DFT results

| crystal | symmetry | system | functional | remark | result |
|---|---|---|---|---|---|
| trigonal Ag2As2BaCa | P-3m1, #164 | (10-11) facet, terminated by a half layer of Ca over Ag, from the bulk band edges | r2SCAN+rVV10 | - | surface ionization potential 2.5 eV |
| tetragonal BiPd9Zr2 | P4/mmm, #123 | - | r²SCAN | metallic, and in good metals electrons carry most of the heat | B/G ratio 2.59; compressional wave velocity 4.68 km/s; vt 2.37 km/s; Debye sound velocity vD 2.65 km/s; TD 311 K; minimum lattice thermal conductivity 0.81 W/(m K) |
| Ga5Sb3Se3 | Pmm2 | - | DD-r2SCANH | - | theoretical direct gap Eg,dir 0.912 eV |
| hexagonal CaNi4Sn2Y | P-6m2, #187 | - | r²SCAN | - | principal EFG component Vzz at the Sn site 19.7 ×10²¹ V/m²; asymmetry parameter of the electric field gradient at Sn 0.00 |